Calculations on RbLiTeO3·2H2O (P1) with r2SCAN yield an electric field gradient Vzz at Rb of 4.92 ×10²¹ V/m², a ηQ(Rb) of 0.23, a Rb quadrupolar coupling magnitude of 15.9 MHz, a max. NQR freq. (Rb) of 8.01 MHz, an electric field gradient Vzz at Li of 0.088 ×10²¹ V/m² and a ηQ(Li) of 0.47.